Computed values

Within MACE-MPA-0 (machine-learned potential), CrMo2TiC4 (Pmm2, #25) is found to have a unit cell volume of 78.96 Å³, a number of atoms in the cell of 8 and a volume per atom of 9.870 Å³.

Within RPBE, α-hexaboron monoxide is found to have a volume of the conventional unit cell (hexagonal axes) of 315.8 Å³ and a number of atoms in the cell of 42.

Within r²SCAN, PdPt4InSi (P4/mmm) is found to have a cell volume of 110.7 Å³, a number of formula units Z of 1 and a volume per atom of 15.82 Å³.

Within LDA, SnGe4Si (Imm2, #44) is found to have a volume of the conventional unit cell (Z = 2) of 277.7 Å³.

caustic potash (P21/c, #14) was studied in SCAN, where its cell volume V (12 atoms) equals 159.7 Å³.

Within TM, BeCd3Se2Te2 (C2) is found to have a unit cell volume of 443.5 Å³ and a number of atoms in the cell of 16.

Cs3RbOI2 (Immm) was studied in PBEsol, where its unit-cell volume equals 612.6 Å³ and its number of formula units Z equals 2.

Within PET-MAD-S 1.6 (machine-learned potential), Pt2CaSb2 (P4/nmm, #129) is found to have a cell volume V of 226.7 Å³, a number of atoms in the cell of 10 and a volume per atom of 22.67 Å³.